Tl2MoBr5I (space group I4mm)
functional: DFT (LDA)
remark: another spin order may be lower
total spin moment: 1.99 μB per formula unit

intermetallic Hf5Cr (space group P4/mmm)
functional: OFR2
remark: another spin order may be lower
net magnetic moment: 2.32 μB per formula unit

intermetallic CeRe4Al2 (space group Cmmm)
functional: DFT-PBE
magnetic moment: 0.00 μB per formula unit

SnSi31O64 (space group C2)
functional: DFT-r2SCAN
net moment: 0.00 μB per formula unit

Ce2GeTaN5 (space group Cmc2_1)
functional: DFT-r2SCAN
net magnetic moment: 0.75 μB per formula unit

rock-salt europium sulfide
functional: revPBE+D3
total magnetic moment per formula unit: 7.0 μB

Bi2GeSe4 (space group R-3m)
functional: r2SCAN+D4
net moment: 0.00 μB/formula unit

B2 MnZn
functional: optB88-vdW+SOC
remark: other calculations of this phase find no net moment
total magnetic moment: 3.02 μB per formula unit

magnesium nickel fluoride MgNiF4 (space group Cmmm)
functional: r2SCAN+U
magnetic moment per formula unit: 0.00 μB

KCoFeO4 (space group I-4)
functional: DFT-r2SCAN
net magnetic moment per formula unit: 0.00 μB

manganese nickel germanide Mn2NiGe (space group P4/mmm)
functional: SOGGA
remark: other calculations of this phase find no net moment
magnetic moment per formula unit: 5.93 μB

Fr2GeO3 (space group C2/m)
functional: DFT-r2SCAN
magnetic moment: 0.00 μB/formula unit

manganese aluminum silicide Mn2AlSi (space group I4/mmm)
functional: DFT-r2SCAN
remark: other calculations of this phase find no net moment
net moment per formula unit: 4.79 μB

cesium scandium oxide CsScO2 (space group P6_3/mmc)
functional: DFT-r2SCAN
net moment per formula unit: 0.00 μB

Fe2Co2Pt3 (space group I4mm)
functional: DFT-PBE
remark: another spin order may be lower
net moment per formula unit: 10.20 μB

lutetium scandium boride LuScB8 (space group Pmc2_1)
functional: DFT-r2SCAN
net magnetic moment: 0.00 μB per formula unit